tetragonal Zn₂CdMgS₄ (P4̄2m) by PBEsol+D3(BJ) => unit-cell volume (8 atoms) 165.6 Å³
hexagonal Sn₄GaZnRh₆ (P6/mmm) by MACE-MPA-0 (machine-learned potential) => cell volume (Z = 1) 231.4 Å³
hexagonal PbV₃ (P6₃/mmc) by DFT (r2SCAN) => conventional cell volume 128.7 Å³, number of atoms in the cell 8
monoclinic Sn₃Cd₂O₈ (C2/m) by vdW-DF3-opt2 => cell volume V 359.0 Å³, number of atoms in the cell 26, volume per atom 13.81 Å³
orthorhombic SnNi₂YLu (Pmmn) by DFT (r2SCAN) => cell volume V (Z = 2) 192.5 Å³
rhombohedral Sc₂GeSe (R3̄m) by rev-vdW-DF2 => unit-cell volume (hexagonal axes) 247.3 Å³, number of formula units Z 3
rhombohedral Al₂YLaO₆ (R32) by DFT-PBE => unit cell volume (hexagonal axes, Z = 3) 323.8 Å³, volume per atom 10.79 Å³
Be2Ag4SiGeS8 (Amm2) by PET-MAD-S 1.6 (machine-learned potential) => unit cell volume (32 atoms) 621.3 Å³
cubic Bi₃In₄Sb (P4̄3m) by hybrid DFT (HSE06) => volume of the unit cell (8 atoms) 300.2 Å³
tetragonal La₅CaS₈ (I4̄) by r2SCAN+rVV10 => volume of the unit cell (28 atoms) 657.4 Å³
trigonal CuNi₄Li₁₂NaN₆ (P3̄m1) by DFT (r2SCAN) => cell volume V (Z = 1) 266.4 Å³
hexagonal MoSeTe (P6̄m2) by PBE+D3(BJ) => unit cell volume 130.3 Å³, number of atoms in the cell 6, volume per atom 21.72 Å³
cubic Be₃Fe (Pm3̄m) by DFT-PBE => unit cell volume 34.16 Å³, number of formula units Z 1, volume per atom 8.540 Å³
orthorhombic sodium manganese(III) oxide (Cmcm) by r2SCAN+U => unit cell volume 173.6 Å³, number of formula units Z 4
MgCd2Zn6 (C2/m) by DFT (r2SCAN) => unit-cell volume 306.5 Å³, number of atoms in the cell 18
brezinaite (Cr₃S₄) (C2/m) by DFT (r2SCAN) => conventional cell volume (Z = 2) 241.9 Å³, volume per atom 17.28 Å³